compound  symmetry  case  theory  remark  result
Y3NbCo8  R3m, #160  -  r2SCAN meta-GGA  -  net magnetic moment μ 0.63 Bohr magnetons per atom
indium niobate  C2/m, #12  point defect V_{O}, Wyck. 4i, x/a = 0.13, y/b = 0, z/c = 0.99  r²SCAN with HSE06 band edges  -  number of unpaired electrons (q = +2) 0.00; number of unpaired electrons (q = 0) 0.00; number of unpaired electrons (q = -1) 1
ordered Hf0.5Ti0.5Zn  P4/mmm, #123  -  PBEsol+SOC  doubtful: it includes the strain energy of another functional's geometry  excess enthalpy over a mechanical mixture of P4/mmm TiZn and P4/mmm HfZn 23.21 meV atom⁻¹
Ca2MgMoO6  P2_1/c, #14  -  HSE06 hybrid DFT  -  computed band gap 3.94 eV